formula & symmetry & functional & result \\
\hline
trigonal CsFr$_{2}$H$_{3}$ & P$\bar{3}$m1, No. 164 & r²SCAN, harmonic & top of the phonon spectrum by r2SCAN 693 cm⁻¹; lowest phonon among the waves that double the cell (negative if imaginary) by r2SCAN 17 cm⁻¹; ratio of the lowest phonon gap's upper edge to its lower (1 if there is no gap) by r2SCAN 6.56; root-mean-square displacement of H along one axis at 0 K by r2SCAN 0.1868 Å; mean frequency of H's phonons by r2SCAN 501 cm⁻¹; mean force constant of H by r2SCAN 15 N/m \\
monoclinic Al$_{7}$YN$_{8}$ & Cm, No. 8 & r²SCAN, harmonic & top of the phonon spectrum by r2SCAN 878 cm⁻¹; lowest phonon among the waves that double the cell (negative if imaginary) by r2SCAN 103 cm⁻¹; ratio of the lowest phonon gap's upper edge to its lower (1 if there is no gap) by r2SCAN 1; harmonic heat capacity per volume at 298 K by r2SCAN 2.338 MJ/(m³·K) \\
trigonal Ti$_{9}$O$_{2}$N$_{4}$ & P$\bar{3}$c1, No. 165 & r²SCAN, harmonic & top of the phonon spectrum by r2SCAN 645 cm⁻¹; lowest phonon among the waves that double the cell (negative if imaginary) by r2SCAN 57 cm⁻¹; ratio of the lowest phonon gap's upper edge to its lower (1 if there is no gap) by r2SCAN 1.05; harmonic heat capacity per volume at 298 K by r2SCAN 2.845 MJ/(m³·K) \\
monoclinic BaS$_{8}$ & P2/c, No. 13 & r²SCAN, harmonic & top of the phonon spectrum by r2SCAN 472 cm⁻¹; lowest phonon among the waves that double the cell (negative if imaginary) by r2SCAN 14 cm⁻¹; ratio of the lowest phonon gap's upper edge to its lower (1 if there is no gap) by r2SCAN 1.13; mean frequency of Ba's vibrations by r2SCAN 79 cm⁻¹; mean force constant of Ba by r2SCAN 65 N/m \\